formula  space group  case  method  50% thermal conductivity accumulation frequency at 100 nm grain size [cm^-1]  90% thermal conductivity accumulation frequency at 100 nm grain size [cm^-1]
Al2SiS  I-42d  at 300 K  r2SCAN  107  216
AlTaO₄  I4₁/a, #88  at 300 K  r2SCAN  99  412
Ba₂MgS₃  Pnma, #62  at 300 K  r2SCAN+rVV10  50  164
MgZn3S4  Pm  at 300 K  r2SCAN  67  131
ordered Cd₀.₂Zn₀.₈Se  R3m, #160  at 300 K  r2SCAN  62  117
Sc₂SiO₅  I4₁/amd, #141  at 600 K  r2SCAN  140  368
SmSF  P4/nmm, #129  at 600 K  r2SCAN  77  230
Na₂Cu₂TeO₆  C2/m, #12  at 600 K  r2SCAN  84  253